- 4H-SiC in P63mc, complex formed by a Sc atom occupying a Si lattice site and the O interstitial: r2SCAN binding energy E_b (> 0 is attractive) for Sc_Si^× + O_i^• -> (Sc_Si–O_i)^• 1.46 eV, binding energy E_b (> 0 is attractive) for Sc_Si^× + O_i^× -> (Sc_Si–O_i)^× 1.49 eV, binding energy E_b (> 0 is attractive) for Sc_Si′ + O_i^× -> (Sc_Si–O_i)′ 0.90 eV, binding energy E_b (> 0 is attractive) for Sc_Si′ + O_i′′ -> (Sc_Si–O_i)′′′ 0.12 eV
- HfZrO4 in Pc, Sc on Hf's site next to Ta on Hf's site, an ordered alloy: HSE06 (remark: the host may rearrange around Sc_Hf(+1)) binding energy E_b (> 0 is attractive) for Fermi level at the host's own trapped hole's level -0.09 eV
- α-quartz SiO2 in P3221, C on O's site next to Mg on Si's site: r2SCAN (remark: C_O–Mg_Si(+1) may not be converged) binding energy E_b (> 0 is attractive) for C_O^•• + Mg_Si′ -> (C_O–Mg_Si)^• 7.24 eV
- monoclinic ZrO2 in P21/c, C on O's site next to a vacancy of O: HSE06 binding energy E_b (> 0 is attractive) for Fermi level in the middle of the gap -0.06 eV, binding energy E_b (> 0 is attractive) for Fermi level at the conduction band minimum 0.02 eV, binding energy E_b (> 0 is attractive) for neutral pair from neutral constituents 3.53 eV
- monoclinic HfO2 in P21/c, C on O's site next to interstitial F: HSE06 (remark: C_O–F_i(+5) can rearrange into a lower defect; C_O–F_i(+5) may not be converged; C_O–F_i can rearrange into a lower defect; the host may rearrange around C_O(+6); C_O(+6) may not be converged; F_i(+1) can rearrange into a lower defect; F_i can rearrange into a lower defect) binding energy E_b (> 0 is attractive) for Fermi level at the host's own trapped hole's level -0.08 eV
- zinc-blende InP in F-43m, N on P's site next to a vacancy of In: HSE06 (remark: N_P–v_In(+1) can rearrange into a lower defect; the host may rearrange around N_P–v_In(+1); N_P–v_In can rearrange into a lower defect; v_In(0) can rearrange into a lower defect; the host may rearrange around v_In(0); v_In can rearrange into a lower defect) binding energy E_b (> 0 is attractive) for N_P^× + V_In^× + h⁺ -> (N_P–V_In)^• 1.23 eV
- fluorite CaF2, complex formed by a vacancy on the Ca sublattice and a vacancy on the F sublattice: PBE0 (remark: the host may rearrange around v_Ca–v_F(+1); the host may rearrange around v_Ca(0)) binding energy E_b (> 0 is attractive) for V_Ca^× + V_F^• -> (V_Ca–V_F)^• 0.61 eV
- zinc-blende GaP in F-43m, complex formed by a N atom occupying a P lattice site and a Te atom occupying a P lattice site: HSE06 binding energy E_b (> 0 is attractive) for Fermi level at the valence band maximum 0.08 eV, binding energy E_b (> 0 is attractive) for Fermi level in the middle of the gap 0.08 eV, binding energy E_b (> 0 is attractive) for neutral pair from neutral constituents 0.34 eV
- beta-Ga2O3, complex formed by an Al atom occupying a Ga lattice site and a Mg atom occupying a Ga lattice site: HSE06 binding energy E_b (> 0 is attractive) for Fermi level at the host's own trapped hole's level 0.17 eV, binding energy E_b (> 0 is attractive) for Fermi level in the middle of the gap 0.02 eV, binding energy E_b (> 0 is attractive) for Fermi level at the conduction band minimum 0.02 eV, binding energy E_b (> 0 is attractive) for neutral pair from neutral constituents 0.06 eV
- hafnon (HfSiO4), complex formed by an Al atom occupying a Si lattice site and a N atom occupying an O lattice site: PBE0 (remark: the host may rearrange around Al_Si–N_O(+2)) binding energy E_b (> 0 is attractive) for Al_Si^× + N_O^•• -> (Al_Si–N_O)^•• 3.28 eV
- 2H-WS2 in P63/mmc, Re on W's site next to a vacancy of S: HSE06 (remark: the donor level of Re_W is probably too deep) binding energy E_b (> 0 is attractive) for Fermi level at the valence band maximum 0.08 eV, binding energy E_b (> 0 is attractive) for Fermi level in the middle of the gap 0.70 eV, binding energy E_b (> 0 is attractive) for Fermi level at the conduction band minimum 1.15 eV, binding energy E_b (> 0 is attractive) for neutral pair from neutral constituents 1.01 eV
- corundum (Al2O3), complex formed by a F atom occupying an O lattice site and a vacancy on the Al sublattice: PBE0 (remark: v_Al can rearrange into a lower defect) binding energy E_b (> 0 is attractive) for F_O^• + V_Al′ -> (F_O–V_Al)^× 1.60 eV, binding energy E_b (> 0 is attractive) for F_O^• + V_Al′′ -> (F_O–V_Al)′ 1.70 eV, binding energy E_b (> 0 is attractive) for F_O^• + V_Al′′′ -> (F_O–V_Al)′′ 1.83 eV